{"compound": "TiHf2S6", "space_group": "C2/m, #12", "system": "holes", "method": "r2SCAN + SOC", "remark": "The undoped crystal's own electrons and holes change the coefficient by 10 μV/K or more up to 10¹⁸ per cm³ at 600 K and up to 10¹⁹ at 900 K, and the second set's often at heavier doping and lower temperature too. Those values hang on the gap, and on giving electrons and holes the same relaxation time. r2SCAN usually makes a gap too narrow. HSE06 gives these bands a gap of 1.28 eV", "Seebeck coefficient α for a doping density of 1e+18/cm³ at 600 K [uV/K]": 576, "Seebeck coefficient α for a doping density of 1e+19/cm³ at 600 K [uV/K]": 460, "Seebeck coefficient α for a doping density of 1e+20/cm³ at 600 K [uV/K]": 265, "Seebeck coefficient α for a doping density of 1e+21/cm³ at 600 K [uV/K]": 98}
{"compound": "praseodymium oxysulfide", "space_group": "P-3m1, #164", "system": "conduction electrons", "method": "r2SCAN + SOC", "Seebeck coefficient α for a doping density of 1e+18/cm³ at 600 K [uV/K]": -592, "Seebeck coefficient α for a doping density of 1e+19/cm³ at 600 K [uV/K]": -394, "Seebeck coefficient α for a doping density of 1e+20/cm³ at 600 K [uV/K]": -205, "Seebeck coefficient α for a doping density of 1e+21/cm³ at 600 K [uV/K]": -68}
{"compound": "In4BiAgS8", "space_group": "R3m, #160", "system": "holes", "method": "HSE06 + SOC", "Seebeck coefficient α for a doping density of 1e+18/cm³ at 600 K [uV/K]": 608, "Seebeck coefficient α for a doping density of 1e+19/cm³ at 600 K [uV/K]": 510, "Seebeck coefficient α for a doping density of 1e+20/cm³ at 600 K [uV/K]": 312, "Seebeck coefficient α for a doping density of 1e+21/cm³ at 600 K [uV/K]": 106}
{"compound": "PtBiSbO6", "space_group": "P-31c, #163", "system": "conduction electrons", "method": "r2SCAN + SOC", "Seebeck coefficient α for a doping density of 1e+18/cm³ at 600 K [uV/K]": -710, "Seebeck coefficient α for a doping density of 1e+19/cm³ at 600 K [uV/K]": -512, "Seebeck coefficient α for a doping density of 1e+20/cm³ at 600 K [uV/K]": -316, "Seebeck coefficient α for a doping density of 1e+21/cm³ at 600 K [uV/K]": -128}
{"compound": "Ca3C3Se", "space_group": "P-6m2", "system": "holes", "method": "HSE06 + SOC", "Seebeck coefficient α for a doping density of 1e+18/cm³ at 600 K [uV/K]": 597, "Seebeck coefficient α for a doping density of 1e+19/cm³ at 600 K [uV/K]": 401, "Seebeck coefficient α for a doping density of 1e+20/cm³ at 600 K [uV/K]": 216, "Seebeck coefficient α for a doping density of 1e+21/cm³ at 600 K [uV/K]": 76}
{"compound": "CaFe2O4-type La2BaO4", "system": "holes", "method": "HSE06 + SOC", "Seebeck coefficient α for a doping density of 1e+18/cm³ at 600 K [uV/K]": 787, "Seebeck coefficient α for a doping density of 1e+19/cm³ at 600 K [uV/K]": 589, "Seebeck coefficient α for a doping density of 1e+20/cm³ at 600 K [uV/K]": 391, "Seebeck coefficient α for a doping density of 1e+21/cm³ at 600 K [uV/K]": 200}
{"compound": "Sr3AlAs3", "space_group": "Cmce", "system": "holes", "method": "HSE06 + SOC", "Seebeck coefficient α for a doping density of 1e+18/cm³ at 600 K [uV/K]": 632, "Seebeck coefficient α for a doping density of 1e+19/cm³ at 600 K [uV/K]": 434, "Seebeck coefficient α for a doping density of 1e+20/cm³ at 600 K [uV/K]": 245, "Seebeck coefficient α for a doping density of 1e+21/cm³ at 600 K [uV/K]": 93}
{"compound": "Cs3B12H12Br", "space_group": "R-3m, #166", "system": "holes", "method": "r2SCAN + SOC", "Seebeck coefficient α for a doping density of 1e+18/cm³ at 600 K [uV/K]": 764, "Seebeck coefficient α for a doping density of 1e+19/cm³ at 600 K [uV/K]": 565, "Seebeck coefficient α for a doping density of 1e+20/cm³ at 600 K [uV/K]": 367, "Seebeck coefficient α for a doping density of 1e+21/cm³ at 600 K [uV/K]": 166}
{"compound": "SnAgLaTe3", "space_group": "P2_1/m, #11", "system": "conduction electrons", "method": "r2SCAN + SOC", "remark": "The undoped crystal's own electrons and holes change the coefficient by 10 μV/K or more up to 10¹⁸ per cm³ at 900 K, and the second set's often at heavier doping and lower temperature too. Those values hang on the gap, and on giving electrons and holes the same relaxation time. r2SCAN usually makes a gap too narrow. HSE06 gives these bands a gap of 1.11 eV", "Seebeck coefficient α for a doping density of 1e+18/cm³ at 600 K [uV/K]": -626, "Seebeck coefficient α for a doping density of 1e+19/cm³ at 600 K [uV/K]": -429, "Seebeck coefficient α for a doping density of 1e+20/cm³ at 600 K [uV/K]": -240, "Seebeck coefficient α for a doping density of 1e+21/cm³ at 600 K [uV/K]": -79}
{"compound": "K2Au2SnS4", "space_group": "P-1", "system": "electrons", "method": "r2SCAN + SOC", "Seebeck coefficient α for a doping density of 1e+18/cm³ at 600 K [uV/K]": -505, "Seebeck coefficient α for a doping density of 1e+19/cm³ at 600 K [uV/K]": -310, "Seebeck coefficient α for a doping density of 1e+20/cm³ at 600 K [uV/K]": -138, "Seebeck coefficient α for a doping density of 1e+21/cm³ at 600 K [uV/K]": -70}
{"compound": "PdAs2F12", "space_group": "P-1, #2", "system": "holes", "method": "r2SCAN + SOC", "remark": "The undoped crystal's own electrons and holes change the coefficient by 10 μV/K or more up to 10¹⁹ per cm³ at 600 K and up to 10²⁰ at 900 K, and the second set's often at heavier doping and lower temperature too. Those values, of which some even have their sign reversed, hang on the gap, and on giving electrons and holes the same relaxation time. r2SCAN usually makes a gap too narrow. HSE06 gives these bands a gap of 2.97 eV; The holes are so heavy that they may hop rather than move in bands, which the calculation assumes", "Seebeck coefficient α for a doping density of 1e+18/cm³ at 600 K [uV/K]": 130, "Seebeck coefficient α for a doping density of 1e+19/cm³ at 600 K [uV/K]": 590, "Seebeck coefficient α for a doping density of 1e+20/cm³ at 600 K [uV/K]": 403, "Seebeck coefficient α for a doping density of 1e+21/cm³ at 600 K [uV/K]": 198}
{"compound": "BiBa4SbO", "space_group": "I4mm, #107", "system": "conduction electrons", "method": "r2SCAN + SOC", "remark": "The undoped crystal's own electrons and holes change the coefficient by 10 μV/K or more up to 10¹⁸ per cm³ at 900 K, and the second set's often at heavier doping and lower temperature too. Those values hang on the gap, and on giving electrons and holes the same relaxation time. r2SCAN usually makes a gap too narrow. HSE06 gives these bands a gap of 0.70 eV", "Seebeck coefficient α for a doping density of 1e+18/cm³ at 600 K [uV/K]": -421, "Seebeck coefficient α for a doping density of 1e+19/cm³ at 600 K [uV/K]": -239, "Seebeck coefficient α for a doping density of 1e+20/cm³ at 600 K [uV/K]": -99, "Seebeck coefficient α for a doping density of 1e+21/cm³ at 600 K [uV/K]": -67}
{"compound": "GeF3", "space_group": "Fm-3m", "system": "electrons", "method": "r2SCAN + SOC", "Seebeck coefficient α for a doping density of 1e+18/cm³ at 600 K [uV/K]": -621, "Seebeck coefficient α for a doping density of 1e+19/cm³ at 600 K [uV/K]": -424, "Seebeck coefficient α for a doping density of 1e+20/cm³ at 600 K [uV/K]": -231, "Seebeck coefficient α for a doping density of 1e+21/cm³ at 600 K [uV/K]": -79}
{"compound": "RhScF6", "space_group": "R-3, #148", "system": "holes", "method": "r2SCAN + SOC", "remark": "The holes are so heavy that they may hop rather than move in bands, which the calculation assumes", "Seebeck coefficient α for a doping density of 1e+18/cm³ at 600 K [uV/K]": 875, "Seebeck coefficient α for a doping density of 1e+19/cm³ at 600 K [uV/K]": 677, "Seebeck coefficient α for a doping density of 1e+20/cm³ at 600 K [uV/K]": 478, "Seebeck coefficient α for a doping density of 1e+21/cm³ at 600 K [uV/K]": 280}
{"compound": "wurtzite cadmium(II) oxide", "system": "holes", "method": "r2SCAN + SOC", "remark": "The undoped crystal's own electrons and holes change the coefficient by 10 μV/K or more up to 10¹⁹ per cm³ at 300 K, up to 10²⁰ at 600 K and up to 10²⁰ at 900 K, and the second set's often at heavier doping and lower temperature too. Those values, of which some even have their sign reversed, hang on the gap, and on giving electrons and holes the same relaxation time. r2SCAN usually makes a gap too narrow. HSE06 gives these bands a gap of 1.10 eV", "Seebeck coefficient α for a doping density of 1e+18/cm³ at 600 K [uV/K]": -127, "Seebeck coefficient α for a doping density of 1e+19/cm³ at 600 K [uV/K]": 7, "Seebeck coefficient α for a doping density of 1e+20/cm³ at 600 K [uV/K]": 301, "Seebeck coefficient α for a doping density of 1e+21/cm³ at 600 K [uV/K]": 150}
{"compound": "CuYBaTe3", "space_group": "Cmcm, #63", "system": "holes", "method": "r2SCAN + SOC", "remark": "The undoped crystal's own electrons and holes change the coefficient by 10 μV/K or more up to 10¹⁸ per cm³ at 600 K and up to 10¹⁹ at 900 K, and the second set's often at heavier doping and lower temperature too. Those values hang on the gap, and on giving electrons and holes the same relaxation time. r2SCAN usually makes a gap too narrow. HSE06 gives these bands a gap of 0.90 eV", "Seebeck coefficient α for a doping density of 1e+18/cm³ at 600 K [uV/K]": 493, "Seebeck coefficient α for a doping density of 1e+19/cm³ at 600 K [uV/K]": 315, "Seebeck coefficient α for a doping density of 1e+20/cm³ at 600 K [uV/K]": 156, "Seebeck coefficient α for a doping density of 1e+21/cm³ at 600 K [uV/K]": 44}
{"compound": "Zn3Al2SeS5", "space_group": "R3", "system": "holes", "method": "HSE06 + SOC", "Seebeck coefficient α for a doping density of 1e+18/cm³ at 600 K [uV/K]": 676, "Seebeck coefficient α for a doping density of 1e+19/cm³ at 600 K [uV/K]": 478, "Seebeck coefficient α for a doping density of 1e+20/cm³ at 600 K [uV/K]": 281, "Seebeck coefficient α for a doping density of 1e+21/cm³ at 600 K [uV/K]": 101}
{"compound": "sulvanite-type copper niobium selenide", "system": "conduction electrons", "method": "r2SCAN + SOC", "Seebeck coefficient α for a doping density of 1e+18/cm³ at 600 K [uV/K]": -695, "Seebeck coefficient α for a doping density of 1e+19/cm³ at 600 K [uV/K]": -497, "Seebeck coefficient α for a doping density of 1e+20/cm³ at 600 K [uV/K]": -301, "Seebeck coefficient α for a doping density of 1e+21/cm³ at 600 K [uV/K]": -120}
{"compound": "In2Se5", "space_group": "Cc, #9", "system": "holes", "method": "HSE06 + SOC", "Seebeck coefficient α for a doping density of 1e+18/cm³ at 600 K [uV/K]": 687, "Seebeck coefficient α for a doping density of 1e+19/cm³ at 600 K [uV/K]": 489, "Seebeck coefficient α for a doping density of 1e+20/cm³ at 600 K [uV/K]": 293, "Seebeck coefficient α for a doping density of 1e+21/cm³ at 600 K [uV/K]": 109}
{"compound": "Ta2Sn2O7", "space_group": "Fd-3m, #227", "system": "conduction electrons", "method": "HSE06 + SOC", "Seebeck coefficient α for a doping density of 1e+18/cm³ at 600 K [uV/K]": -756, "Seebeck coefficient α for a doping density of 1e+19/cm³ at 600 K [uV/K]": -557, "Seebeck coefficient α for a doping density of 1e+20/cm³ at 600 K [uV/K]": -360, "Seebeck coefficient α for a doping density of 1e+21/cm³ at 600 K [uV/K]": -172}
{"compound": "NiLi2O3", "space_group": "C2/m, #12", "system": "holes", "method": "r2SCAN+U + SOC", "Seebeck coefficient α for a doping density of 1e+18/cm³ at 600 K [uV/K]": 783, "Seebeck coefficient α for a doping density of 1e+19/cm³ at 600 K [uV/K]": 585, "Seebeck coefficient α for a doping density of 1e+20/cm³ at 600 K [uV/K]": 388, "Seebeck coefficient α for a doping density of 1e+21/cm³ at 600 K [uV/K]": 203}
{"compound": "barium tungstate", "space_group": "Cmcm, #63", "system": "conduction electrons", "method": "HSE06 + SOC", "Seebeck coefficient α for a doping density of 1e+18/cm³ at 600 K [uV/K]": -577, "Seebeck coefficient α for a doping density of 1e+19/cm³ at 600 K [uV/K]": -381, "Seebeck coefficient α for a doping density of 1e+20/cm³ at 600 K [uV/K]": -206, "Seebeck coefficient α for a doping density of 1e+21/cm³ at 600 K [uV/K]": -105}
{"compound": "Ti3GeO8", "space_group": "C222, #21", "system": "holes", "method": "HSE06 + SOC", "Seebeck coefficient α for a doping density of 1e+18/cm³ at 600 K [uV/K]": 815, "Seebeck coefficient α for a doping density of 1e+19/cm³ at 600 K [uV/K]": 616, "Seebeck coefficient α for a doping density of 1e+20/cm³ at 600 K [uV/K]": 419, "Seebeck coefficient α for a doping density of 1e+21/cm³ at 600 K [uV/K]": 230}
{"compound": "ZnCa3O4", "space_group": "Cmmm, #65", "system": "conduction electrons", "method": "HSE06 + SOC", "Seebeck coefficient α for a doping density of 1e+18/cm³ at 600 K [uV/K]": -452, "Seebeck coefficient α for a doping density of 1e+19/cm³ at 600 K [uV/K]": -258, "Seebeck coefficient α for a doping density of 1e+20/cm³ at 600 K [uV/K]": -97}
{"compound": "irarsite (IrAsS)", "space_group": "P213", "system": "holes", "method": "r2SCAN + SOC", "Seebeck coefficient α for a doping density of 1e+18/cm³ at 600 K [uV/K]": 708, "Seebeck coefficient α for a doping density of 1e+19/cm³ at 600 K [uV/K]": 510, "Seebeck coefficient α for a doping density of 1e+20/cm³ at 600 K [uV/K]": 317, "Seebeck coefficient α for a doping density of 1e+21/cm³ at 600 K [uV/K]": 153}
{"compound": "Ag3TiF7", "space_group": "R3m", "system": "holes", "method": "r2SCAN + SOC", "remark": "The holes are so heavy that they may hop rather than move in bands, which the calculation assumes", "Seebeck coefficient α for a doping density of 1e+18/cm³ at 600 K [uV/K]": 908, "Seebeck coefficient α for a doping density of 1e+19/cm³ at 600 K [uV/K]": 710, "Seebeck coefficient α for a doping density of 1e+20/cm³ at 600 K [uV/K]": 511, "Seebeck coefficient α for a doping density of 1e+21/cm³ at 600 K [uV/K]": 311}
{"compound": "BiYO3", "space_group": "R3c, #161", "system": "conduction electrons", "method": "r2SCAN + SOC", "Seebeck coefficient α for a doping density of 1e+18/cm³ at 600 K [uV/K]": -666, "Seebeck coefficient α for a doping density of 1e+19/cm³ at 600 K [uV/K]": -468, "Seebeck coefficient α for a doping density of 1e+20/cm³ at 600 K [uV/K]": -274, "Seebeck coefficient α for a doping density of 1e+21/cm³ at 600 K [uV/K]": -104}
{"compound": "aluminate sodalite WAl6Sr4O16", "space_group": "I-43m, #217", "system": "holes", "method": "HSE06 + SOC", "Seebeck coefficient α for a doping density of 1e+18/cm³ at 600 K [uV/K]": 667, "Seebeck coefficient α for a doping density of 1e+19/cm³ at 600 K [uV/K]": 469, "Seebeck coefficient α for a doping density of 1e+20/cm³ at 600 K [uV/K]": 274, "Seebeck coefficient α for a doping density of 1e+21/cm³ at 600 K [uV/K]": 98}
{"compound": "CoLaC2", "space_group": "Cc, #9", "system": "conduction electrons", "method": "HSE06 + SOC", "Seebeck coefficient α for a doping density of 1e+18/cm³ at 600 K [uV/K]": -72, "Seebeck coefficient α for a doping density of 1e+19/cm³ at 600 K [uV/K]": -187, "Seebeck coefficient α for a doping density of 1e+20/cm³ at 600 K [uV/K]": -235, "Seebeck coefficient α for a doping density of 1e+21/cm³ at 600 K [uV/K]": -100}
{"compound": "BaGe2F6", "space_group": "C2/c, #15", "system": "conduction electrons", "method": "r2SCAN + SOC", "Seebeck coefficient α for a doping density of 1e+18/cm³ at 600 K [uV/K]": -767, "Seebeck coefficient α for a doping density of 1e+19/cm³ at 600 K [uV/K]": -569, "Seebeck coefficient α for a doping density of 1e+20/cm³ at 600 K [uV/K]": -370, "Seebeck coefficient α for a doping density of 1e+21/cm³ at 600 K [uV/K]": -171}
{"compound": "Cu3KTe2", "space_group": "C2/m, #12", "system": "conduction electrons", "method": "HSE06 + SOC", "Seebeck coefficient α for a doping density of 1e+18/cm³ at 600 K [uV/K]": -489, "Seebeck coefficient α for a doping density of 1e+19/cm³ at 600 K [uV/K]": -310, "Seebeck coefficient α for a doping density of 1e+20/cm³ at 600 K [uV/K]": -181, "Seebeck coefficient α for a doping density of 1e+21/cm³ at 600 K [uV/K]": -53}
{"compound": "bowieite (rhodium sesquisulfide)", "system": "holes", "method": "r2SCAN + SOC", "remark": "The undoped crystal's own electrons and holes change the coefficient by 10 μV/K or more up to 10¹⁹ per cm³ at 600 K and up to 10²⁰ at 900 K, and the second set's often at heavier doping and lower temperature too. Those values hang on the gap, and on giving electrons and holes the same relaxation time. r2SCAN usually makes a gap too narrow", "Seebeck coefficient α for a doping density of 1e+18/cm³ at 600 K [uV/K]": 192, "Seebeck coefficient α for a doping density of 1e+19/cm³ at 600 K [uV/K]": 371, "Seebeck coefficient α for a doping density of 1e+20/cm³ at 600 K [uV/K]": 219, "Seebeck coefficient α for a doping density of 1e+21/cm³ at 600 K [uV/K]": 126}